| Formula | Symmetry | Functional | Result |
|---|---|---|---|
| SiSn | No. 69 | SevenNet-l3i5 (machine-learned potential) | volume of the conventional unit cell 462.3 Å³; number of atoms in the cell 16 |
| GeO3Sn | No. 148 | r2SCAN+rVV10 | volume of the conventional unit cell (hexagonal axes) 436.6 Å³; number of formula units Z 6 |